Computed values

crystal, symmetry, theory, result
FeCo2Ga, Fm-3m, PET-OMat-S (machine-learned potential), unit-cell volume 187.2 Å³; number of atoms in the cell 16
PtAu, P-6m2, r2SCAN, volume of the conventional unit cell 33.18 Å³; number of formula units Z 1
TaMn4Mo5, P4/mmm, PBEsol, volume of the unit cell (10 atoms) 137.5 Å³; volume per atom 13.75 Å³
MgW, Cmmm, PBE, conventional cell volume 67.82 Å³; number of formula units Z 2
Fe3Co3Ge2, P-4m2, r2SCAN, unit cell volume 91.68 Å³; number of formula units Z 1
TiO2-OI, -, r2SCAN, conventional cell volume 230.2 Å³; number of atoms in the cell 24; volume per atom 9.590 Å³
Cs3BiBr6, P42/m, r2SCAN+rVV10, unit cell volume (20 atoms) 768.2 Å³; volume per atom 38.41 Å³
HfVSi, I4/mmm, r2SCAN, volume of the conventional unit cell 191.0 Å³; number of atoms in the cell 12; volume per atom 15.92 Å³
GaIn4N5, Imm2, mBEEF, volume of the unit cell 295.1 Å³; number of formula units Z 2
Sn2H3CPO3Cl2, P-1, r2SCAN+rVV10, cell volume V (24 atoms) 381.1 Å³
W2Ru5Ag, Amm2, PBEsol, volume of the conventional unit cell (16 atoms) 226.4 Å³
Hf4GaSb3, R3, r2SCAN, "volume of the unit cell (hexagonal axes, Z = 3) 514.8 Å³"
Ca2MgTe3, P-3m1, r2SCAN, conventional cell volume 182.1 Å³; number of atoms in the cell 6
NbO, P-6m2, PBEsol, cell volume (2 atoms) 21.83 Å³
B2 PuSe, -, r2SCAN, unit cell volume (Z = 1) 46.45 Å³
Y2SeS, R3m, HSE06, cell volume (hexagonal axes) 269.6 Å³; number of formula units Z 3; volume per atom 22.46 Å³